Simulation summary

We ran r2SCAN meta-GGA on MgGeTeO$_6$ (P312, #149) and found that its unit-cell volume is 96.90 Å³ and its number of formula units Z is 1.

When cesium thallium bromide (Cs$_2$TlBr$_3$) (Immm, #71) is calculated with GGA-PBEsol, the unit cell volume (12 atoms) is 509.1 Å³.

We ran N12 on HfZr$_4$C$_4$P (I4/mmm, #139) and found that its unit-cell volume (20 atoms) is 268.5 Å³.

When Cu3ReCl2F6 (C2/m) is calculated with r²SCAN+rVV10, the conventional cell volume is 354.2 Å³, the number of atoms in the cell is 24 and the volume per atom is 14.76 Å³.

When scandium aluminum nitride (ScAlN$_2$) (Cm, #8) is calculated with SevenNet-0 (machine-learned potential), the conventional cell volume (24 atoms) is 243.9 Å³.

We ran r2SCAN meta-GGA on La2NiRh3Sn4 (P-4m2) and found that its unit cell volume is 216.5 Å³ and its number of atoms in the cell is 10.

When TaNbPt2S6Se2 (Cm) is calculated with GFN1-xTB (tight binding) (remark: doubtful: it relaxed to a cell whose proportions differ from the given one's by over 8%), the volume of the conventional unit cell is 406.9 Å³ and the number of atoms in the cell is 24.

We ran DFT-LDA on calcium lead sulfide (Ca$_3$PbS$_4$) (P4/mmm, #123) and found that its unit-cell volume (Z = 1) is 181.3 Å³.

We ran r²SCANh on InGaAl2AsPSb2 (P1) and found that its volume of the conventional unit cell is 211.1 Å³ and its number of formula units Z is 1.

When scandium hafnium nitride (ScHf$_2$N$_3$) (P$\bar{3}$m1, #164) is calculated with r²SCAN+SOC, the cell volume V (Z = 1) is 68.92 Å³.

We ran r2SCAN meta-GGA on LaNiO$_2$(AsO$_4$) (P2$_1$/m, #11) and found that its unit-cell volume (Z = 2) is 227.7 Å³.

When zincblende tin monocarbide is calculated with SevenNet-l3i5 (machine-learned potential), the volume of the conventional unit cell is 131.8 Å³ and the number of formula units Z is 4.

We ran GGA-PBEsol on GaAl3BAs5 (Imm2) and found that its volume of the unit cell is 418.2 Å³, its number of formula units Z is 2 and its volume per atom is 20.91 Å³.

We ran MACE-MPA-0 (machine-learned potential) on the Mn-Pd-Cu compound Mn$_2$Pd$_3$Cu (P4/mmm, #123) (remark: not the ground state) and found that its unit cell volume is 88.55 Å³ and its number of atoms in the cell is 6.

We ran PET-MAD-S 1.6 (machine-learned potential) on beryllium copper aluminum sulfide (Be$_2$CuAlS$_4$) (I$\bar{4}$2m, #121) and found that its volume of the conventional unit cell is 262.0 Å³, its number of atoms in the cell is 16 and its volume per atom is 16.37 Å³.

We ran GGA-PBEsol on barium oxide (BaO$_3$) (Aea2, #41) and found that its conventional cell volume (Z = 4) is 261.4 Å³ and its volume per atom is 16.34 Å³.